Computed values

- orthorhombic BaMgCdF6 (space group Imma, no. 74): DFT (r2SCAN) E(VB) − E(VB−1) 0.00 eV